Computed values

Ti6VSb2 (P-62m)
functional: optB86b-vdW
density of states within about 0.4 eV of the Fermi energy: 1.066 states/eV per atom

Sr2GaSi (C2)
functional: SG4
density of states within about 0.4 eV of the Fermi energy: 0.501 states/eV per atom

Ti2CdAu (P4mm), superlattice with 1/1 periodicity
functional: rMS-RPBEl
remark: doubtful: the average over energy may be far from the value at the Fermi level itself, and can even change the other way
density of states within about 0.4 eV of the Fermi energy: 0.719 states/eV per atom

C20H16Br4FeS8Se8 (P-1), -0.5% uniaxial strain along [010]
functional: r2SCAN+D3(BJ)
density of states within about 0.4 eV of the Fermi energy: 0.110 states/eV per atom
spin polarization near the Fermi level: -38.42 %
maximum local spin moment: 3.804 Bohr magnetons
E_strain: -0.003 meV per atom
uniaxial stress σ (positive in tension): -0.057 GPa

Pt2Pd8Sn (P-1), Sn(Pt)⁰ center, 33-site supercell
functional: r2SCAN
density of states within about 0.4 eV of the Fermi energy: 0.954 states/eV per atom

SrMgAuAg (R3m)
functional: OFR2
density of states within about 0.4 eV of the Fermi energy: 0.439 states/eV per atom

Ti2AlC MAX phase, Sn(Al) center, 25% Sn doping
functional: r2SCAN
density of states within about 0.4 eV of the Fermi energy: 0.371 states/eV per atom

Nb5VCN5 (P3m1)
functional: r2SCAN+rVV10
density of states within about 0.4 eV of the Fermi energy: 0.305 states/eV per atom

Hf2ZrNbS8 (P3m1), P(S) center (site 1 of 8), substituted fraction x = 1/24
functional: vdW-DF2
density of states within about 0.4 eV of the Fermi energy: 0.304 states/eV per atom

K2LiHgF6 (Fm-3m)
functional: PBEsol
density of states within about 0.4 eV of the Fermi energy: 0.447 states/eV per atom
arithmetic mean of the Voigt and Reuss shear moduli: 14.09 GPa
Young's modulus (Voigt–Reuss–Hill average): 38.32 GPa
single-crystal elastic constant C11: 60.23 GPa
single-crystal elastic constant C12: 38.36 GPa
single-crystal elastic constant C44: 16.69 GPa

NbMoCu2Al8 (P312), Mo(Cu)⁰ center (next to 9 Al and 3 Mo), 36-site supercell
functional: HSEsol
density of states within about 0.4 eV of the Fermi energy: 0.385 states/eV per atom

WC-type ZrSe, O(i)⁰ center, 54-site supercell
functional: r2SCAN+rVV10
density of states within about 0.4 eV of the Fermi energy: 0.148 states/eV per atom

TiIr2 (Pnma)
functional: PBEsol
density of states within about 0.4 eV of the Fermi energy: 0.641 states/eV per atom
arithmetic mean of the Voigt and Reuss shear moduli: 153.2 GPa
Young's modulus (Voigt–Reuss–Hill average): 390.6 GPa
energy relative to the Cmmm phase: 46.60 meV per atom
Poisson's ratio (Hill): 0.275
polycrystalline P-wave velocity: 5.434 km/s

TaTiIr10 (Pmmm), +2% biaxial strain parallel to (001)
functional: PBEsol
density of states within about 0.4 eV of the Fermi energy: 0.773 states/eV per atom
E_strain: 19.45 meV per atom
⟨σ∥⟩ (tension positive): 10.93 GPa

B6AlSb6As (R3m), at p = 2 GPa
functional: PBEsol
density of states within about 0.4 eV of the Fermi energy: 0.131 states/eV per atom

Ta3W2Mo (P3m1)
functional: PBEsol
density of states within about 0.4 eV of the Fermi energy: 0.716 states/eV per atom

Co3PdPt2 (Amm2), opposite spins on successive (010) layers
functional: HSE06
density of states within about 0.4 eV of the Fermi energy: 0.380 states/eV per atom
maximum local spin moment: 2.437 Bohr magnetons

CoCu2 (P-3m1)
functional: OFR2
density of states within about 0.4 eV of the Fermi energy: 0.670 states/eV per atom
spin polarization near the Fermi level: -48.62 %
maximum local spin moment: 1.651 Bohr magnetons

CuCdZn5O7 (R3m)
functional: PBEsol
density of states within about 0.4 eV of the Fermi energy: 0.263 states/eV per atom
spin polarization near the Fermi level: -13.64 %
maximum local spin moment: 0.183 Bohr magnetons

Ti3Ta2NbRu6 (I4/mmm), neutral Ti vacancy (site 1 of 2), 24-atom cell
functional: r2SCAN+SOC
density of states within about 0.4 eV of the Fermi energy: 0.513 states/eV per atom

Hf6PtPd (Pm-3)
functional: LDA
density of states within about 0.4 eV of the Fermi energy: 1.075 states/eV per atom

Cu3Zr2TiN6 (C2/m)
functional: r2SCAN
density of states within about 0.4 eV of the Fermi energy: 0.609 states/eV per atom

Zr2PSe2 (C2/m)
functional: HSE06+D3(BJ)
density of states within about 0.4 eV of the Fermi energy: 0.253 states/eV per atom
highest zone-center phonon frequency of the computed cell: 402.0 cm⁻¹

CaRh2P2 (I4/mmm), As substituting for P, 25% As
functional: PBEsol
density of states within about 0.4 eV of the Fermi energy: 0.553 states/eV per atom

Mn2CrGeS6 (R3)
functional: optB88-vdW
density of states within about 0.4 eV of the Fermi energy: 0.537 states/eV per atom
spin polarization near the Fermi level: -72.74 %
maximum local spin moment: 2.511 Bohr magnetons

LaNi3Cu (Imma), V(Ni)⁰ center (8-fold site), 30-site supercell
functional: HSE06
density of states within about 0.4 eV of the Fermi energy: 0.357 states/eV per atom

orthorhombic MnNiGe (Pnma)
functional: r2SCAN+rVV10
density of states within about 0.4 eV of the Fermi energy: 0.435 states/eV per atom
spin polarization near the Fermi level: -15.12 %
maximum local spin moment: 3.596 Bohr magnetons

LiSr2Fe2N3 (C2/c)
functional: r2SCAN
density of states within about 0.4 eV of the Fermi energy: 0.048 states/eV per atom
maximum local spin moment: 2.555 Bohr magnetons

NbPtSi (Pnma)
functional: BEEF-vdW
density of states within about 0.4 eV of the Fermi energy: 0.572 states/eV per atom

UCoGa (P-62m), Hg(Ga) center, 16.7% Hg doping
functional: BEEF-vdW
density of states within about 0.4 eV of the Fermi energy: 1.462 states/eV per atom
spin polarization near the Fermi level: 47.66 %
net spin magnetic moment per cell: 9.102 Bohr magnetons
maximum local spin moment: 1.765 Bohr magnetons

Chevrel-phase YMo6Se8, Y(i)⁰ center, 30-site supercell
functional: TM
density of states within about 0.4 eV of the Fermi energy: 0.228 states/eV per atom

HfZrNb2S8 (C2/m), neutral S vacancy (site 4 of 4), 24-atom cell
functional: r2SCAN+D3(BJ)
density of states within about 0.4 eV of the Fermi energy: 0.521 states/eV per atom